## FeO6SnSr2 [Fm-3m]
r2SCAN+U results
crystallographic density Dx: 5.95 g/cm³

## S4Te2Ti3 [P3m1]
r2SCAN+D3(BJ) results
crystallographic density Dx: 4.485 g/cm³
mean nearest-neighbour (NN) spacing: 2.492 Å
a: 3.513 Å
lattice parameter c: 18.26 Å
d_avg (Ti site to first-shell neighbours): 2.416 Å